DFT results

At the GGA-PBEsol level, rock-salt lanthanum antimonide (remark: doubtful) shows an orientationally averaged unscreened plasma frequency of 1.649 eV and a direction-averaged ρλ of 93.38 10⁻¹⁶ Ω m². According to r²SCAN, beta-LiAl (Fd-3m) has an orientationally averaged unscreened plasma frequency of 2.507 eV, a direction-averaged ρλ of 43.04 10⁻¹⁶ Ω m², a Poisson's ratio from the Hill-averaged bulk and shear moduli of 0.181, a longitudinal sound velocity vl (polycrystalline) of 7.699 km s⁻¹, a polycrystalline shear wave velocity of 4.803 km s⁻¹ and a Debye temperature from elastic constants of 625.9 K. At the GGA-PBEsol level, D022 TaAl3 (I4/mmm) (-1.2% biaxial strain in the (110) plane) (remark: doubtful) shows an orientationally averaged unscreened plasma frequency of 1.910 eV. According to r²SCAN, hcp La (P63/mmc) has an orientationally averaged unscreened plasma frequency of 4.899 eV, an ab-plane unscreened plasma frequency of 4.591 eV, a bare c-axis plasma frequency ωp,c of 5.462 eV, a direction-averaged ρλ of 9.465 10⁻¹⁶ Ω m², a basal-plane ρλ of 11.46 10⁻¹⁶ Ω m² and a c-axis resistivity scaling figure of merit (ρ0λ) of 7.022 10⁻¹⁶ Ω m².